DFT results

r²SCAN run on Ca4Ir8P7 (space group P21/m, #11) finished: second-order elastic constant C46 = -4.8 GPa
r²SCAN run on Pb2Cu7(AsO4)6 (space group P-1) finished: second-order elastic constant C45 = -4.0 GPa, second-order elastic constant C46 = 2.2 GPa, second-order elastic constant C56 = -2.3 GPa
r²SCAN run on Pt6Ge5 (space group P21/m) finished: second-order elastic constant C44 = 63.5 GPa, second-order elastic constant C55 = 46.8 GPa, second-order elastic constant C66 = 66.3 GPa, second-order elastic constant C15 = -17.9 GPa, second-order elastic constant C25 = -4.1 GPa, second-order elastic constant C35 = -21.9 GPa
r²SCAN run on C15 LaMg2 finished: second-order elastic constant C11 = 61.1 GPa, second-order elastic constant C12 = 25.5 GPa, second-order elastic constant C44 = 25.1 GPa
r²SCAN run on InGa12Al6 (space group R-3m, #166) finished: second-order elastic constant C11 = 84.2 GPa, second-order elastic constant C12 = 42.0 GPa, second-order elastic constant C13 = 55.5 GPa, second-order elastic constant C33 = 94.5 GPa, second-order elastic constant C44 = 23.4 GPa, second-order elastic constant C14 = -7.5 GPa
r²SCAN run on GdZn2 (space group Imma, #74) finished: second-order elastic constant C44 = 26.6 GPa, second-order elastic constant C55 = 43.9 GPa, second-order elastic constant C66 = 32.9 GPa
r²SCAN run on Zr5Te (space group C2/m, #12) finished: second-order elastic constant C11 = 117 GPa, second-order elastic constant C12 = 97.7 GPa, second-order elastic constant C13 = 72.3 GPa, second-order elastic constant C22 = 142 GPa, second-order elastic constant C23 = 56.6 GPa, second-order elastic constant C33 = 153 GPa
r²SCAN run on TaNbRu (space group P3m1, #156) finished: second-order elastic constant C11 = 376 GPa, second-order elastic constant C12 = 163 GPa, second-order elastic constant C13 = 185 GPa, second-order elastic constant C33 = 349 GPa, second-order elastic constant C44 = 134 GPa, second-order elastic constant C14 = -33.7 GPa
r²SCAN+rVV10 run on Ba4As (space group Cm, #8) finished: second-order elastic constant C44 = 5.7 GPa, second-order elastic constant C55 = 4.5 GPa, second-order elastic constant C66 = 7.2 GPa, second-order elastic constant C15 = -4.2 GPa, second-order elastic constant C25 = 0.6 GPa, second-order elastic constant C35 = 4.5 GPa
r²SCAN run on Y2MoCoSi2C (space group Cm, #8) finished: second-order elastic constant C46 = 0.9 GPa
r²SCAN+rVV10 run on In4Se3S2 (space group C2/m, #12) finished: second-order elastic constant C11 = 75.6 GPa, second-order elastic constant C12 = 38.3 GPa, second-order elastic constant C13 = 27.2 GPa, second-order elastic constant C22 = 109 GPa, second-order elastic constant C23 = 35.7 GPa, second-order elastic constant C33 = 83.4 GPa
r²SCAN+rVV10 run on C5H9Al3FN2O12P3 (space group P-1) finished: second-order elastic constant C24 = 21.8 GPa, second-order elastic constant C25 = 0.9 GPa, second-order elastic constant C26 = -12.4 GPa, second-order elastic constant C34 = 17.6 GPa, second-order elastic constant C35 = 8.6 GPa, second-order elastic constant C36 = -6.6 GPa
r²SCAN+rVV10 run on Ba2Ca2BiPO (space group I4mm) finished: second-order elastic constant C11 = 93.0 GPa, second-order elastic constant C12 = 34.2 GPa, second-order elastic constant C13 = 23.0 GPa, second-order elastic constant C33 = 76.8 GPa, second-order elastic constant C44 = 22.5 GPa, second-order elastic constant C66 = 53.8 GPa
r²SCAN run on MnFe3P4 (space group Pm, #6) finished: second-order elastic constant C11 = 358 GPa, second-order elastic constant C12 = 88.1 GPa, second-order elastic constant C13 = 84.8 GPa, second-order elastic constant C22 = 225 GPa, second-order elastic constant C23 = 87.0 GPa, second-order elastic constant C33 = 360 GPa
r²SCAN+U run on Ni2PdTiO6 (space group R3, #146) finished: second-order elastic constant C15 = 14.8 GPa
r²SCAN run on SrHf2N3 (space group Immm, #71) finished: second-order elastic constant C11 = 222 GPa, second-order elastic constant C12 = 87.4 GPa, second-order elastic constant C13 = 94.5 GPa, second-order elastic constant C22 = 372 GPa, second-order elastic constant C23 = 123 GPa, second-order elastic constant C33 = 304 GPa
r²SCAN+U run on low-temperature 2H-BaMnO3 finished: second-order elastic constant C11 = 154 GPa, second-order elastic constant C12 = 57.9 GPa, second-order elastic constant C13 = 12.8 GPa, second-order elastic constant C33 = 200 GPa, second-order elastic constant C44 = 13.4 GPa
r²SCAN run on AuGeTeO6 (space group C2/c) finished: second-order elastic constant C44 = 31.4 GPa, second-order elastic constant C55 = 25.6 GPa, second-order elastic constant C66 = 61.7 GPa, second-order elastic constant C15 = -0.5 GPa, second-order elastic constant C25 = -9.9 GPa, second-order elastic constant C35 = 3.2 GPa
r²SCAN run on half-Heusler LuNiBi finished: second-order elastic constant C11 = 186 GPa, second-order elastic constant C12 = 47.4 GPa, second-order elastic constant C44 = 52.4 GPa
r²SCAN run on Pd2ZnAl8 (space group C2/m) finished: second-order elastic constant C44 = 70.9 GPa, second-order elastic constant C55 = 54.7 GPa, second-order elastic constant C66 = 60.4 GPa, second-order elastic constant C15 = 1.1 GPa, second-order elastic constant C25 = -8.2 GPa, second-order elastic constant C35 = 9.4 GPa
r²SCAN run on La4IrPtAg2 (space group P2/m) finished: second-order elastic constant C11 = 84.9 GPa, second-order elastic constant C12 = 38.9 GPa, second-order elastic constant C13 = 41.9 GPa, second-order elastic constant C22 = 84.5 GPa, second-order elastic constant C23 = 42.4 GPa, second-order elastic constant C33 = 62.5 GPa
r²SCAN run on MgAuF5 (space group P-1, #2) finished: second-order elastic constant C44 = 41.0 GPa, second-order elastic constant C55 = 25.4 GPa, second-order elastic constant C66 = 22.7 GPa, second-order elastic constant C14 = 12.0 GPa, second-order elastic constant C15 = -1.9 GPa, second-order elastic constant C16 = -1.5 GPa
r²SCAN run on SrCr6S8 (space group R-3) finished: second-order elastic constant C15 = 0.8 GPa
r²SCAN run on Ba2In2Sn3 (space group C2/m) finished: second-order elastic constant C11 = 55.5 GPa, second-order elastic constant C12 = 31.3 GPa, second-order elastic constant C13 = 15.6 GPa, second-order elastic constant C22 = 61.8 GPa, second-order elastic constant C23 = 24.4 GPa, second-order elastic constant C33 = 73.4 GPa